DFT results

A hydrogen interstitial defect in La4 N2 Se3 in C2/c, monoclinic was studied in r²SCAN+rVV10 with HSE06 band edges, where its ε(+/-) − Ev equals 1.76 eV and its Ec − ε(+/-) equals 0.63 eV. The bromine vacancy in Br3 C1 Li1 N2 Sr2 in Fd-3m, cubic was studied in DD-RSH-CAM, where its ε(+/0) − Ev equals 5.02 eV, its Ec − ε(+/0) equals 1.69 eV, its ε(0/-) − Ev equals 5.39 eV and its Ec − ε(0/-) equals 1.31 eV. Within HSE06 hybrid DFT, Nb on In's site in InNbO4 in P2/c is found to have an ε(2+/+) − Ev of 3.58 eV, an Ec − ε(2+/+) of 1.30 eV, an ε(+/0) − Ev of 4.15 eV, an Ec − ε(+/0) of 0.73 eV, an ε(0/-) − Ev of 4.65 eV and an Ec − ε(0/-) of 0.22 eV. Antimony replacing germanium in Ag2 Ge1 Hg1 S4 in I-42m, tetragonal was studied in r²SCAN with HSE06 band edges, where its ε(+/0) − Ev equals 1.15 eV and its Ec − ε(+/0) equals 0.08 eV. Sodium replacing barium in Ba1 Cl6 Pt1 in C2/c, monoclinic was studied in HSE06 hybrid DFT (remark: further charges may be stable), where its ε(0/-) − Ev equals 0.66 eV and its Ec − ε(0/-) equals 2.44 eV. Within r²SCAN with HSE06 band edges, the indium vacancy in Ga3 In1 N4 in Cm, monoclinic (remark: further charges may be stable) is found to have an ε(3+/+) − Ev of 0.86 eV, an Ec − ε(3+/+) of 1.32 eV, an ε(+/0) − Ev of 0.94 eV, an Ec − ε(+/0) of 1.25 eV, an ε(0/-) − Ev of 1.35 eV and an Ec − ε(0/-) of 0.83 eV. Within HSE06 hybrid DFT, the magnesium vacancy in La2 Mg1 Te5 Zn1 in Cmc2_1, orthorhombic (remark: further charges may be stable) is found to have an ε(2+/0) − Ev of 0.12 eV and an Ec − ε(2+/0) of 1.25 eV. Within PBE0, a complex of sulfur replacing oxygen and a nitrogen interstitial defect in monoclinic HfO2 (remark: S_O–N_i(+5) can rearrange into a lower defect; S_O–N_i(+5) may not be converged; S_O–N_i(+3) can rearrange into a lower defect; S_O–N_i can rearrange into a lower defect; a level of S_O–N_i may be missing) is found to have an ε(5+/3+) − Ev of 1.52 eV.